DFT results

r2SCAN+rVV10 gives AsO2 in P-1 (at 600 K) a phonon thermal conductivity (κ_ph) of 2.9 W/m-K, a lattice thermal conductivity κ_l in the absence of isotopic disorder of 2.9 W/m-K, a κ_ph with boundary scattering for 100 nm grains of 2.4 W/m-K, a lattice thermal diffusivity of 1.0 mm²/s, an isochoric heat capacity per unit volume of 2.84 MJ/(m³ K) and an anharmonic linewidth/frequency (heat-capacity-weighted, %) of 3.7. r2SCAN predicts that Mg8RuIn2 in Immm has a resistivity × MFP, worst axis of 21.5 ×10⁻¹⁶ Ω m².